Calculated properties

According to r2SCAN, CoEuOSe in P63mc has an energy above hull of 0.0 meV/atom, a cohesive energy of 4.90 eV/atom, a states at Fermi level of 0.35 per eV per atom, an unenhanced Sommerfeld coefficient of 3.28 mJ/(mol K²) and a density of 6.78 g/cm³.
According to r2SCAN, Mo6W3V in P21/m has an energy above hull of 5 meV/atom, a cohesive energy of 6.28 eV/atom, a states at Fermi level of 0.49 per eV per atom, an unenhanced Sommerfeld coefficient of 11.7 mJ/(mol K²), a density of 12.64 g/cm³ and a formation energy with spin-orbit coupling of -0.042 eV/atom.
At the r2SCAN level, Ga2IrRh in P4/mmm shows an energy above hull of 4 meV/atom, a cohesive energy of 5.14 eV/atom, a states at Fermi level of 0.43 per eV per atom, an unenhanced Sommerfeld coefficient of 4.04 mJ/(mol K²), a density of 13.16 g/cm³ and a formation energy with spin-orbit coupling of -0.565 eV/atom.
At the r2SCAN level, SnPd6Y2 in P-3m1 shows an energy above hull of 77 meV/atom, a cohesive energy of 4.79 eV/atom, a states at Fermi level of 0.42 per eV per atom, an unenhanced Sommerfeld coefficient of 8.82 mJ/(mol K²), a density of 9.20 g/cm³ and a formation energy with spin-orbit coupling of -0.771 eV/atom.
According to r2SCAN, VNi6Rh in Amm2 has an energy above hull of 83 meV/atom, a cohesive energy of 4.82 eV/atom, a states at Fermi level of 1.23 per eV per atom, an unenhanced Sommerfeld coefficient of 23.28 mJ/(mol K²) and a density of 9.37 g/cm³.
According to r²SCAN+rVV10, Bi2Mg5 in C2/c has an energy above hull of 146 meV/atom, a cohesive energy of 2.10 eV/atom, a states at Fermi level of 0.38 per eV per atom, an unenhanced Sommerfeld coefficient of 6.30 mJ/(mol K²), a density of 5.11 g/cm³ and a formation energy with spin-orbit coupling of -0.059 eV/atom.
According to r2SCAN, Ir2FeSr2 in Immm has an energy above hull of 77 meV/atom, a cohesive energy of 4.72 eV/atom, a states at Fermi level of 0.47 per eV per atom, an unenhanced Sommerfeld coefficient of 5.55 mJ/(mol K²), a density of 9.15 g/cm³ and a formation energy with spin-orbit coupling of -0.208 eV/atom.
At the r2SCAN level, BiSn2La4 in I-42d shows an energy above hull of 3 meV/atom, a cohesive energy of 4.50 eV/atom, a states at Fermi level of 0.81 per eV per atom, an unenhanced Sommerfeld coefficient of 13.37 mJ/(mol K²), a density of 6.94 g/cm³ and a formation energy with spin-orbit coupling of -0.995 eV/atom.
According to r2SCAN, Sn3PtSc3 in C2/m has an energy above hull of 76 meV/atom, a cohesive energy of 4.73 eV/atom, a states at Fermi level of 0.54 per eV per atom, an unenhanced Sommerfeld coefficient of 8.96 mJ/(mol K²), a density of 7.33 g/cm³ and a formation energy with spin-orbit coupling of -0.791 eV/atom.
According to r2SCAN, GaPtScGe in Cmc21 has an energy above hull of 67 meV/atom, a cohesive energy of 4.95 eV/atom, a states at Fermi level of 0.41 per eV per atom, an unenhanced Sommerfeld coefficient of 3.84 mJ/(mol K²), a density of 9.39 g/cm³ and a formation energy with spin-orbit coupling of -0.832 eV/atom.
At the r2SCAN level, InIrMg2 in P63/mmc shows an energy above hull of 0.0 meV/atom, a cohesive energy of 3.61 eV/atom, a states at Fermi level of 0.45 per eV per atom, an unenhanced Sommerfeld coefficient of 4.24 mJ/(mol K²), a density of 7.70 g/cm³ and a formation energy with spin-orbit coupling of -0.371 eV/atom.
At the r²SCAN+U level, CuMnCr2O6 in R3 shows an energy above hull of 24 meV/atom, a states at Fermi level of 0.11 per eV per atom, an unenhanced Sommerfeld coefficient of 2.6 mJ/(mol K²) and a density of 5.47 g/cm³.
According to r2SCAN, SrIn in Cmcm has an energy above hull of 0.0 meV/atom, a cohesive energy of 2.66 eV/atom, a states at Fermi level of 0.47 per eV per atom, an unenhanced Sommerfeld coefficient of 2.22 mJ/(mol K²) and a density of 4.75 g/cm³.
According to r2SCAN, Ca5Sn3F in I4/mcm has an energy above hull of 0.0 meV/atom, a cohesive energy of 3.70 eV/atom, a states at Fermi level of 0.58 per eV per atom, an unenhanced Sommerfeld coefficient of 12.24 mJ/(mol K²), a density of 3.83 g/cm³ and a formation energy with spin-orbit coupling of -1.361 eV/atom.
According to r2SCAN, Fe2Ga in P-62m has an energy above hull of 69 meV/atom, a cohesive energy of 4.11 eV/atom, a states at Fermi level of 0.34 per eV per atom, an unenhanced Sommerfeld coefficient of 2.43 mJ/(mol K²) and a density of 7.99 g/cm³.
According to r2SCAN, AlIrHf in Cmcm has an energy above hull of 15 meV/atom, a cohesive energy of 6.69 eV/atom, a states at Fermi level of 0.42 per eV per atom, an unenhanced Sommerfeld coefficient of 2.97 mJ/(mol K²), a density of 12.95 g/cm³ and a formation energy with spin-orbit coupling of -1.005 eV/atom.
At the r²SCAN+U+rVV10 level, CrS2O8Br in C2/m shows an energy above hull of 124 meV/atom, a states at Fermi level of 0.26 per eV per atom, an unenhanced Sommerfeld coefficient of 7.4 mJ/(mol K²) and a density of 3.25 g/cm³.
At the r2SCAN level, Os2ReLa2B5 in C2 shows an energy above hull of 0.0 meV/atom, a cohesive energy of 6.79 eV/atom, a states at Fermi level of 0.19 per eV per atom, an unenhanced Sommerfeld coefficient of 4.6 mJ/(mol K²), a density of 10.14 g/cm³ and a formation energy with spin-orbit coupling of -0.519 eV/atom.
According to r2SCAN, HfZrC2 in P4/mmm has an energy above hull of 5 meV/atom, a cohesive energy of 7.86 eV/atom, a states at Fermi level of 0.12 per eV per atom, an unenhanced Sommerfeld coefficient of 1.12 mJ/(mol K²), a density of 9.54 g/cm³ and a formation energy with spin-orbit coupling of -1.040 eV/atom.
According to r2SCAN, RuTaP in P-62m has an energy above hull of 92 meV/atom, a cohesive energy of 6.63 eV/atom, a states at Fermi level of 0.69 per eV per atom, an unenhanced Sommerfeld coefficient of 4.86 mJ/(mol K²), a density of 12.33 g/cm³ and a formation energy with spin-orbit coupling of -0.750 eV/atom.
At the r2SCAN level, rhodium diselenide (RhSe2) in Pnma shows an energy above hull of 0.0 meV/atom, a cohesive energy of 4.02 eV/atom, a states at Fermi level of 0.16 per eV per atom, an unenhanced Sommerfeld coefficient of 1.11 mJ/(mol K²) and a density of 7.34 g/cm³. In experiments on RhSe2 (pyrite, Pa-3), the density is 8.012 g/cm³ (powder, X-ray density).
At the r²SCAN+U+rVV10 level, Tl2CrBr4 in I4/mmm shows an energy above hull of 36 meV/atom, a states at Fermi level of 0.11 per eV per atom, an unenhanced Sommerfeld coefficient of 1.75 mJ/(mol K²), a density of 5.90 g/cm³ and a formation energy with spin-orbit coupling of -0.874 eV/atom.
At the r2SCAN level, Ti5O in C2/c shows an energy above hull of 12 meV/atom, a cohesive energy of 5.39 eV/atom, a states at Fermi level of 0.64 per eV per atom, an unenhanced Sommerfeld coefficient of 9.00 mJ/(mol K²) and a density of 4.75 g/cm³.
At the r2SCAN level, Ti3ZrAs2P2 in P3m1 shows an energy above hull of 12 meV/atom, a cohesive energy of 5.32 eV/atom, a states at Fermi level of 0.36 per eV per atom, an unenhanced Sommerfeld coefficient of 6.72 mJ/(mol K²) and a density of 5.44 g/cm³.
At the r2SCAN level, SnCoY in P-62m shows an energy above hull of 133 meV/atom, a cohesive energy of 4.47 eV/atom, a states at Fermi level of 0.46 per eV per atom, an unenhanced Sommerfeld coefficient of 3.27 mJ/(mol K²), a density of 7.31 g/cm³ and a formation energy with spin-orbit coupling of -0.436 eV/atom.
At the r2SCAN level, Pd7Co in Fm-3m shows an energy above hull of 12 meV/atom, a cohesive energy of 4.19 eV/atom, a states at Fermi level of 0.96 per eV per atom, an unenhanced Sommerfeld coefficient of 18.00 mJ/(mol K²) and a density of 11.4 g/cm³.
According to r²SCAN+rVV10, Bi3Pd4CaBa2 in P-4m2 has an energy above hull of 31 meV/atom, a cohesive energy of 3.97 eV/atom, a states at Fermi level of 0.48 per eV per atom, an unenhanced Sommerfeld coefficient of 11.4 mJ/(mol K²), a density of 8.68 g/cm³ and a formation energy with spin-orbit coupling of -0.726 eV/atom.
According to r2SCAN, Sn4Co5Zr18 in Pm has an energy above hull of 36 meV/atom, a cohesive energy of 5.48 eV/atom, a states at Fermi level of 0.97 per eV per atom, an unenhanced Sommerfeld coefficient of 61.6 mJ/(mol K²), a density of 7.19 g/cm³ and a formation energy with spin-orbit coupling of -0.333 eV/atom.
According to r2SCAN, Ca3Pd4Al7 in C2/m has an energy above hull of 52 meV/atom, a cohesive energy of 4.11 eV/atom, a states at Fermi level of 0.34 per eV per atom, an unenhanced Sommerfeld coefficient of 11.3 mJ/(mol K²) and a density of 4.67 g/cm³.
According to r2SCAN, Rh5Zn2Al in I4/mmm has an energy above hull of 103 meV/atom, a cohesive energy of 4.66 eV/atom, a states at Fermi level of 0.66 per eV per atom, an unenhanced Sommerfeld coefficient of 12.40 mJ/(mol K²) and a density of 10.31 g/cm³.
At the r2SCAN level, Ag5Y4Ca in P4/mmm shows an energy above hull of 6 meV/atom, a cohesive energy of 3.61 eV/atom, a states at Fermi level of 0.60 per eV per atom, an unenhanced Sommerfeld coefficient of 14.1 mJ/(mol K²) and a density of 6.44 g/cm³.
According to r2SCAN, Ga4Mg3 in Immm has an energy above hull of 74 meV/atom, a cohesive energy of 2.44 eV/atom, a states at Fermi level of 0.33 per eV per atom, an unenhanced Sommerfeld coefficient of 5.39 mJ/(mol K²) and a density of 4.53 g/cm³.